Calculated properties

crystal	symmetry	case	theory	remark	result
rhombohedral Na2LiBiBr6	R3, No. 146	-	r2SCAN+rVV10	-	electron density-of-states effective mass 1.6 m_e; conduction band effective density of states N_c at room temperature 5e+19 per cm³; energy separation to the next conduction band 0.31 eV; m_h* 4.0 m_e; m*_DOS,h 13 m_e; N_V (300 K) 1.1e+21 per cm³
monoclinic Hf3Ta4C7	Cm, No. 8	-	r2SCAN	-	density of states N(E) averaged over approximately E_F ± 0.4 eV 0.245 states/eV per atom
monoclinic ordered Mg0.5Zn0.5S	Cm, No. 8	-	r2SCAN	signs depend on the cell's orientation	nonlinear optical coefficient d11 4.89 pm/V; nonlinear optical coefficient d32 -4.04 pm/V; nonlinear optical coefficient d13 -2.69 pm/V; nonlinear optical coefficient d12 -2.26 pm/V; nonlinear optical coefficient d31 1.86 pm/V; nonlinear optical coefficient d33 1.43 pm/V
hexagonal Cs3B6H12Se4Br	P6_3mc, No. 186	-	r2SCAN shifted to the HSE06 gap	-	threshold energy for direct absorption of 1 per micrometer 5.66 eV; calculated absorption onset relative to the band gap 0.04 eV; threshold energy for direct absorption of 10 per micrometer 5.76 eV; direct optical absorption coefficient α at λ = 589 nm 0.00 per μm; theoretical maximum power conversion efficiency of a 0.5 μm thick solar cell from direct absorption 0.0 %
orthorhombic Ba2TmInSe5	Cmc2_1, No. 36	at 600 K	r2SCAN+rVV10	-	median speed of heat-carrying phonons along the lowest-κ direction 1.3 km s⁻¹; median τ of heat-carrying phonons along the direction of lowest κ 11 ps
monoclinic AuInP2	C2/m, No. 12	-	r2SCAN	-	C46 -1.5 GPa
orthorhombic Mg3VO4	Cmmm, No. 65	at 300 K	r2SCAN+U	-	force from third-order IFCs as % of that from second-order IFCs at classical thermal displacements 13; 100 × τ_4ph⁻¹/τ_total⁻¹ for heat-carrying modes 7; percentage contribution of tunneling to thermal conductivity 1
tetragonal NaMgSb	P4/nmm, No. 129	-	r2SCAN	-	optical dielectric constant calculated with r2SCAN 7.66
monoclinic Cs5NaBr6	C2/m, No. 12	-	r2SCAN+rVV10	-	nearest-neighbour bond length d(Na–Br) 3.15 Å; nearest-neighbour bond length d(Cs–Br) 3.52 Å
triclinic C24H32Br2N4O6	P-1, No. 2	-	r2SCAN+rVV10	-	nearest-neighbour bond length d(C–Br) 1.89 Å
orthorhombic Al3As2Sb	Cmc2_1, No. 36	-	r2SCAN	-	orientationally averaged effective hole mass (harmonic average) 0.306 m_e
orthorhombic strontium peroxide (SrO2)	Immm, No. 71	(010) surface plane, 10.9 Å film	r2SCAN+rVV10	-	E_surf 1.02 J m-2
gallium arsenide (GaAs)	-	defect pair of Ga-site Mg and a Ga-site vacancy	HSE06	Mg_Ga–v_Ga can rearrange into a lower defect	metastable double acceptor level (-1/-2) above E_v 0.44 eV; metastable double acceptor level (-1/-2) below E_c 0.91 eV
chalcopyrite Ga0.5Al0.5As	-	Al-site vacancy	HSE06	further charges may be stable	transition level (+1/-1) above E_v 0.77 eV; transition level (+1/-1) below E_c 1.31 eV; double acceptor level (-1/-2) above E_v 0.79 eV; double acceptor level (-1/-2) below E_c 1.28 eV; triple acceptor level (-2/-3) above E_v 1.26 eV; triple acceptor level (-2/-3) below E_c 0.82 eV
Y3Ni4Ge4	Immm	-	r2SCAN	-	Ge 4p orbital occupancy per atom 3.2; mean energy of the filled germanium 4p states measured from the Fermi level -3.14 eV
monoclinic Rb2Ag2ZrS2Se2	C2, No. 5	Zr-site La, 1 in 4	r2SCAN-L	doubtful: it includes the strain energy of another functional's geometry	energy of substitution 1.44 eV